Calculated properties

* Mo(Te) alloy at 500 K: DFT-r2SCAN free energy of solute segregation to grain boundaries -1.384 eV, most negative segregation energy -1.791 eV, solute misfit volume 3.856 Å^3
* monoclinic Tl3Cu3Ta2S8 (space group #5), Ti at the Ta position: r2SCAN+rVV10 with HSE06 band edges (remark: further charges may be stable) (0/-1) acceptor level above the valence band 0.23 eV, (0/-1) acceptor level below the conduction band 2.39 eV
* monoclinic BaCuScSe3 (space group #11): r2SCAN+rVV10 stiffness matrix element C46 -1.8 GPa
* monoclinic Y2OCl3 (space group #12): r2SCAN+rVV10 electron effective mass m* 2.90 m_e
* tetragonal SrRh2Zn2 (space group #139): DFT-r2SCAN λ at the reflectance dip 470 nm, reflectance R(λ_dip) 45 %
* TlCeBr6 (space group R-3): DFT-HSE06 max. abs. magnetic moment per Ce atom (within atomic spheres) 0.95 μ_B
* rhombohedral SrMoF6 (space group #148): r2SCAN+U shifted to the HSE06 gap long-wavelength limit of the optical refractive index n_∞ 1.50, electronic part of the relative permittivity (ε_el) 2.26, 589 nm refractive index 1.52, long-wavelength birefringence 0.017, birefringence at 589 nm 0.022, optical absorption edge at 1 μm⁻¹ (direct transitions only) 5.53 eV
* Hf4PdAl (space group I422): DFT-r2SCAN stiffness matrix element C11 169 GPa, stiffness matrix element C12 111 GPa, stiffness matrix element C13 108 GPa, stiffness matrix element C33 163 GPa, stiffness matrix element C44 36.8 GPa, stiffness matrix element C66 8.8 GPa
* orthorhombic GaAl5SbAs5 (space group #25), shear strain of +3% between the [100] and [010] directions: rMS-RPBEl calculated energy band gap 1.17 eV
* ZrAl3(001) [I4/mmm]/Zr5Te4(110) [I4/m] junction: r2SCAN+rVV10 work of separation per unit area 1.74 J/m2, shortest interatomic distance across the interface 2.81 Å, ΔΦ (ZrAl3 relative to Zr5Te4) 0.658 eV
* MnPd4PtP (space group P4/mmm): DFT-r2SCAN number of electrons in occupied 3d states per Mn atom 5.4, centroid of the occupied Mn 3d PDOS (E_F = 0) -2.92 eV, number of electrons in occupied 4d states per Pd atom 9.2, centroid of the occupied Pd 4d PDOS (E_F = 0) -3.20 eV, number of electrons in occupied 5d states per Pt atom 9.2, centroid of the occupied Pt 5d PDOS (E_F = 0) -2.82 eV
* cubic Sc4Co7Ge6 (space group #229): DFT-r2SCAN average Sc Bader charge 1.59 e, average Co Bader charge -0.41 e, average Ge Bader charge -0.58 e
* tetragonal Ba2Ag2SeTeF2 (space group #99): DFT-HSE06 calculated width of the largest electronic gap close to E_F 2.242 eV, calculated energy gap between occupied and unoccupied states 2.242 eV
* monoclinic SrZrSi2O7 (space group #14), holes: r2SCAN+SOC (remark: The holes are so heavy that they may hop rather than move in bands, which the calculation assumes) Seebeck coefficient (1e+18 cm⁻³ doping, 600 K) 750 μV/K, Seebeck coefficient (1e+19 cm⁻³ doping, 600 K) 552 μV/K, Seebeck coefficient (1e+20 cm⁻³ doping, 600 K) 354 μV/K, Seebeck coefficient (1e+21 cm⁻³ doping, 600 K) 159 μV/K
* orthorhombic Zr11VO24 (space group #25): r2SCAN+U band-gap shift per unit pressure -6.1 meV/GPa, calculated volume deformation potential of the band gap a_V 1.13 eV, bulk modulus −V(∂P/∂V) 185 GPa
* hexagonal YAu2Zn3 (space group #191): DFT-r2SCAN interband ε_2 at 0.5 eV 135, interband ε_2 at 0.75 eV 79, interband ε_2 at 1 eV 38, interband ε_2 at 1.25 eV 20, interband ε_2 at 1.5 eV 15, interband ε_2 at 2 eV 7.8
* trigonal BaSi2 (space group P-3m1), -3% uniaxial strain along [1-100], other dimensions held: WC calculated energy band gap 0.00 eV; vs experiment: unstrained BaSi2 (Pnma): band gap = 1.3 eV
* orthorhombic-I HfO2 (space group Pbca): DFT-r2SCAN cohesive energy with SOC 7.68 eV atom⁻¹; vs experiment: HfO2 (phase not stated): cohesive energy = 7.815 eV per atom (heats of formation)
* tetragonal MnNi15Al4 (space group #123): DFT-r2SCAN worst-axis resistivity scaling figure of merit ρ_0 × λ 22.2 ×10⁻¹⁶ Ω m², transport spin polarisation 10 %
* orthorhombic Cs3CdI5 (space group #62): r2SCAN+rVV10 energy above the hull (EAH) 0.0 meV/atom, E_coh per atom 2.67 eV atom⁻¹, density ρ 4.42 g/cm3, formation energy per atom including spin-orbit coupling -1.439 eV atom⁻¹
* CuAu-ordered GaAlAs2, Co at the Ga position, under the most favorable growth conditions for the defect: r2SCAN with HSE06 band edges formation energy at the VBM for charge state 0 1.68 eV, formation energy at the VBM for charge state -1 1.90 eV, formation energy at the VBM for charge state -2 3.86 eV
* rhombohedral In3Te4 (space group #166), uniaxial strain ∥ [1-100]: +1.6%, transverse dimensions constant: HSE06+D3(BJ) average DOS within approximately ±0.2 eV of the Fermi level 0.186 states/eV per atom
* hexagonal Sc6PdGe2 (space group #189): DFT-r2SCAN closest Sc–Pd contact distance 2.73 Å, closest Sc–Ge contact distance 2.81 Å
* trigonal BSe (space group #164): r2SCAN+rVV10 Pugh's ductility index (B/G) 1.46, P-wave velocity V_P 4.56 km s⁻¹, shear-wave speed c_s 2.73 km s⁻¹, average sound velocity 3.02 km s⁻¹, Debye characteristic temperature 354 K, glass limit of κ_lat 0.86 W m-1 K-1
* hexagonal CaRuO3 (space group #182): HSEsol average DOS within approximately ±0.4 eV of the Fermi level 0.406 states/eV per atom, Voigt–Reuss–Hill shear modulus 59.37 GPa, Hill-averaged Young's modulus 154.1 GPa, elastic modulus C11 164.1 GPa, elastic modulus C12 91.58 GPa, elastic modulus C13 67.48 GPa
* hexagonal IrB3 (space group #187), (11-20)-oriented surface, 8.7 Å slab: PET-OMAD-S (machine-learned potential) specific surface energy 2.24 J/m2
* monoclinic AgAlGeSe2S2 (space group #5): WC mixing energy relative to AgAlGeSe4 and AgAlGeS4 in the I-4 structure 1.639 meV/atom
* anti-CdI2-type Ti2O: DFT-r2SCAN volume 12.1 Å^3/atom
* ScZrMnSi2 (space group C2/m): r2SCAN+SOC μ_orb of Zr (spins ∥ b) -0.003 μ_B
* BiIn2GaS6 (space group P21/m), In on Ga's site, in the growth that favours it most: r2SCAN+rVV10 with HSE06 band edges (remark: further charges may be stable) formation energy at the VBM for charge state 0 0.04 eV
* tetragonal SrPtBi (space group #109): r2SCAN+rVV10 λ at the reflectance dip 490 nm, reflectance R(λ_dip) 37 %
* orthorhombic CuHg2AlTe4 (space group #31), H interstitial defect, under the most favorable growth conditions for the defect: r2SCAN+rVV10 with HSE06 band edges formation energy at the VBM for charge state +1 1.24 eV, formation energy at the VBM for charge state -1 2.24 eV